crystal, space group, functional, result
Co3PtH, Pm-3m, r²SCAN, unit cell volume 49.75 Å³; number of atoms in the cell 5; volume per atom 9.950 Å³
Ca3TbNiO6, R-3c, PBE+U, "cell volume (hexagonal axes, Z = 6) 842.2 Å³"
BZT (barium zinc tantalum oxide), -, r²SCAN, unit-cell volume 206.8 Å³; number of atoms in the cell 15
Tb2Ir2CuAl, C2/m, r²SCAN, unit cell volume (12 atoms) 210.8 Å³
Ga2AlN3, I-4m2, PBEsol, unit cell volume 132.8 Å³; number of atoms in the cell 12
HfSi2N4, Cmce, r²SCAN, cell volume V (28 atoms) 299.3 Å³
Pb5HgS6, C2/m, r²SCAN, cell volume V 619.7 Å³; number of formula units Z 2; volume per atom 25.82 Å³
tungsten mononitride (WN), F-43m, PBE, conventional cell volume 101.7 Å³; number of atoms in the cell 8
CaHfIr2Al, I-4m2, WC, unit cell volume (Z = 2) 197.4 Å³
CuCr2Se3Cl, P4_1, r²SCAN, cell volume V 563.6 Å³; number of atoms in the cell 28
NaP5, Pnma, r²SCAN, unit cell volume 506.2 Å³; number of atoms in the cell 24
Ti4NbC4N, R-3m, r²SCAN, unit cell volume (hexagonal axes) 307.2 Å³; number of formula units Z 3; volume per atom 10.24 Å³
YTlO3, R32, LDA, "conventional cell volume (hexagonal axes, Z = 6) 426.6 Å³; volume per atom 14.22 Å³"
LaPtGa, P6_3/mmc, vdW-DF2, unit cell volume (Z = 2) 150.5 Å³
ZrNbIr10, C2/m, r²SCAN, unit cell volume 357.2 Å³; number of formula units Z 2
K4ThO4, P-42_1c, r2SCAN+rVV10, unit cell volume 363.8 Å³; number of atoms in the cell 18
PbSn2HgTe4, P2/m, PET-OMat-S (machine-learned potential), conventional cell volume (8 atoms) 260.4 Å³
NiPd3Zn4, I4/mmm, r²SCAN, unit cell volume 214.1 Å³; number of formula units Z 2
ScRhIn5, P4/mmm, r²SCAN, cell volume V (Z = 1) 152.4 Å³
Sm8CrTe13Cl, Cmc21, r2SCAN+rVV10, unit-cell volume 2708 Å³; number of formula units Z 4; volume per atom 29.43 Å³
Ir2PdZn3, Cmmm, MS0, conventional cell volume (12 atoms) 160.2 Å³
Cs2SbBr5, I4mm, r2SCAN+rVV10, unit cell volume (16 atoms) 625.9 Å³; volume per atom 39.12 Å³
Fe7N2, C222_1, r²SCAN, unit cell volume 384.5 Å³; number of formula units Z 4
Tl2AuSbSe3, P2_13, r2SCAN+rVV10, cell volume V (28 atoms) 831.9 Å³